Calculated properties

At the DFT-PBEsol level, TiZr2N3 [I4/mmm] (constrained to the HfZr2N3 lattice) shows a resistivity times mean free path, ρλ (along c) of 13.36 10⁻¹⁶ Ω m².

According to DFT-PBEsol, cubic Laves phase ZrZn2 (uniaxial [001] strain of -2%) has a resistivity times mean free path, ρλ (along c) of 10.08 10⁻¹⁶ Ω m², an energy relative to the unstrained cell of 3.079 meV/atom and a uniaxial stress, positive in tension of -3.168 GPa.

At the DFT-r2SCAN level, HfNbTiN3 [I4mm] shows a resistivity times mean free path, ρλ (along c) of 87.73 10⁻¹⁶ Ω m².

At the DFT-PBEsol level, TiCu [P3m1] shows a resistivity times mean free path, ρλ (along c) of 20.60 10⁻¹⁶ Ω m².

At the DFT-PBEsol level, delta′-Ti2N shows a resistivity times mean free path, ρλ (along c) of 25.17 10⁻¹⁶ Ω m².

At the DFT-PBEsol level, LaIn2 [P63/mmc] (constrained to the SrIn2 lattice) shows a resistivity times mean free path, ρλ (along c) of 13.83 10⁻¹⁶ Ω m².

According to DFT-r2SCAN, LiAg [P4/mmm] (superlattice with a 1 + 1 repeat) has a resistivity times mean free path, ρλ (along c) of 9.910 10⁻¹⁶ Ω m².